Calculated properties

| Crystal | Space group | Case | Method | Result |
|---|---|---|---|---|
| TiSi$_{3}$NbC$_{5}$ | P3m1, No. 156 | +1% uniaxial strain along [0001], other dimensions held | GAM | density of states N(E) averaged over approximately E$_{F}$ ± 0.2 eV 0.299 states/eV per atom; strain energy 1.124 meV per atom; σ (uniaxial, tension positive) 3.715 GPa |
| ordered LaCuAl$_{0.5}$In$_{0.5}$Ga$_{2}$ | Pmm2, No. 25 | +1.5% biaxial strain in the (100) plane, other dimensions held | DFT-PBEsol | density of states N(E) averaged over approximately E$_{F}$ ± 0.2 eV 0.287 states/eV per atom; strain energy 5.400 meV per atom; mean in-plane normal stress in the tension-positive convention 2.884 GPa |